LiTl2VO4 [I-4, tetragonal] | r²SCAN | conventional cell volume 253.9 Å³ | number of atoms in the cell 16 | volume per atom 15.87 Å³
gamma-molybdenum monocarbide [P-6m2, hexagonal] | GGA-PBEsol | volume of the conventional unit cell (Z = 1) 20.35 Å³
BaSnMoO6 [Pna21] | r²SCAN | unit cell volume 501.8 Å³ | number of formula units Z 4
Ta3Pb3C4Ge2 [Pmm2] | GGA-PBEsol | unit-cell volume 234.4 Å³ | number of atoms in the cell 12
TiFe2Al [Fm-3m, cubic] | r²SCAN | unit cell volume 194.4 Å³ | number of formula units Z 4 | volume per atom 12.15 Å³
La2TiH2O4 [Fmm2, orthorhombic] | r2SCANh | volume of the unit cell (36 atoms) 450.7 Å³
CuMo2Cl7 [P-1, triclinic] | r2SCAN+rVV10 | unit cell volume 432.2 Å³ | number of atoms in the cell 20 | volume per atom 21.61 Å³
Pd6AuZn [P4/mmm, tetragonal] | r²SCAN | conventional cell volume 120.1 Å³ | number of atoms in the cell 8
Yb2Ti(BO3)2 [C2/m] | r2SCAN+U | unit-cell volume 239.1 Å³ | number of formula units Z 2
NaCeTe2 [I4_1/amd, tetragonal] | r²SCAN | unit-cell volume (Z = 4) 541.1 Å³ | volume per atom 33.82 Å³
Li2CuF4 [P21/c] | CHGNet 0.3.0 (machine-learned potential) | unit cell volume (14 atoms) 142.9 Å³
Zr4CuZn [P4/mmm, tetragonal] | r²SCAN | unit cell volume (6 atoms) 119.0 Å³ | volume per atom 19.84 Å³